Computed values

According to r2SCAN meta-GGA, HfAuAl$_2$ [P4/mmm, tetragonal] has a quadrupole asymmetry parameter for hafnium of 0.00, a zz component of the Al electric-field-gradient tensor in its principal axis system of 2.87 ×10²¹ V/m² and a quadrupole asymmetry parameter for aluminum of 0.23. According to r2SCAN meta-GGA, HfRhPt6 [P4/mmm] has a quadrupole asymmetry parameter for hafnium of 0.00, a zz component of the Rh electric-field-gradient tensor in its principal axis system of 2.41 ×10²¹ V/m² and a quadrupole asymmetry parameter for rhodium of 0.00. At the r2SCAN meta-GGA level, Ir2HfAl [P4/mmm] shows a quadrupole asymmetry parameter for hafnium of 0.00, a zz component of the Al electric-field-gradient tensor in its principal axis system of -0.34 ×10²¹ V/m² and a quadrupole asymmetry parameter for aluminum of 0.00. According to r2SCAN meta-GGA, CoRuIr$_2$ [I4/mmm, tetragonal] has a quadrupole asymmetry parameter for cobalt of 0.00, a zz component of the Ru electric-field-gradient tensor in its principal axis system of -1.01 ×10²¹ V/m² and a quadrupole asymmetry parameter for ruthenium of 0.00. At the r2SCAN+U level, CaCu$_3$Ga$_2$Nb$_2$O$_{12}$ [Pn-3, cubic] shows a quadrupole asymmetry parameter for gallium of 0.00, an absolute value of the nuclear quadrupole coupling constant of gallium of 2.04 MHz, a highest Ga NQR frequency of 1.02 MHz, a zz component of the Nb electric-field-gradient tensor in its principal axis system of -1.71 ×10²¹ V/m², a quadrupole asymmetry parameter for niobium of 0.00 and an absolute value of the nuclear quadrupole coupling constant of niobium of 13.2 MHz. At the r2SCAN meta-GGA level, Sr$_6$Ir(CN$_2$)$_2$N$_3$ [P2$_1$2$_1$2, orthorhombic] shows a quadrupole asymmetry parameter for carbon of 0.03. At the r2SCAN meta-GGA level, CuCr2S4 [Fd-3m] shows a quadrupole asymmetry parameter for sulfur of 0.00, an absolute value of the nuclear quadrupole coupling constant of sulfur of 1.72 MHz and a highest S NQR frequency of 0.862 MHz. At the r2SCAN meta-GGA level, Hf$_2$Au$_2$Zn$_{15}$ [R-3m, rhombohedral] shows a quadrupole asymmetry parameter for hafnium of 0.00. At the r2SCAN meta-GGA level, CaGeSi [R-3m, rhombohedral] shows a quadrupole asymmetry parameter for silicon of 0.00. At the r2SCAN meta-GGA level, WPt2Au [P4/mmm] shows a quadrupole asymmetry parameter for tungsten of 0.00. At the r2SCAN meta-GGA level, Rb$_4$NaMg$_3$F$_{12}$ [Im-3m, cubic] shows a quadrupole asymmetry parameter for magnesium of 0.00, an absolute value of the nuclear quadrupole coupling constant of magnesium of 11.1 MHz and a highest Mg NQR frequency of 3.33 MHz.